Compound; Symmetry; Theory; Remark; Magnetic moment per formula unit [μB]
ZrHf3N2; Pm; r2SCAN; -; 0.00
CsAlSbCl7; Cc; PBE; -; 0.00
RuNiLi2As2; Pmc21; r2SCAN; -; 0.00
SrNiF4; Cmc21; r2SCAN+U; -; 0.00
VWTi2O8; Cm; PBEsol; another spin order may be lower; 2.34
Fe2Mn3O2F8; Pbcn; r2SCAN+U; -; 0.00
Mn2Nd2O7; P21; r2SCAN+U; "4f moments left out; the magnetic order is undecided"; 6.00
NbP2Se7; Pmc21; r2SCAN+rVV10; -; 0.00